Simulation summary

r2SCAN gives C₂Ca [I4/mmm, no. 139] a conduction-band density-of-states effective mass of 0.86 m0, a conduction band effective density of states Nc at 300 K of 2e+19 cm⁻³, a splitting between the lowest and second-lowest conduction bands of 4.52 eV, a hole mass of 2.8 m0, a density-of-states mass md* for holes of 3.9 m0 and an effective valence band density of states (300 K) of 1.9e+20 cm⁻³.
r2SCAN predicts that Sr2InTaO6 [C2/m] has a conduction-band density-of-states effective mass of 0.64 m0, a conduction band effective density of states Nc at 300 K of 1.3e+19 cm⁻³, a splitting between the lowest and second-lowest conduction bands of 0.35 eV, a hole mass of 2.6 m0, a density-of-states mass md* for holes of 6.1 m0 and an effective valence band density of states (300 K) of 3.7e+20 cm⁻³.
r²SCAN+rVV10 gives C₇H₄BrNO₃ [P2₁/c, no. 14] a conduction-band density-of-states effective mass of 7.8 m0, a conduction band effective density of states Nc at 300 K of 5.5e+20 cm⁻³, a splitting between the lowest and second-lowest conduction bands of 0.00 eV, a hole mass of 18 m0, a density-of-states mass md* for holes of 21 m0 and an effective valence band density of states (300 K) of 2.3e+21 cm⁻³.
r²SCAN+rVV10 predicts that C₉H₁₄O₅ [P2₁, no. 4] has a conduction-band density-of-states effective mass of 16 m0, a conduction band effective density of states Nc at 300 K of 1.6e+21 cm⁻³, a splitting between the lowest and second-lowest conduction bands of 0.00 eV, a hole mass of 3.7 m0, a density-of-states mass md* for holes of 12 m0 and an effective valence band density of states (300 K) of 1e+21 cm⁻³.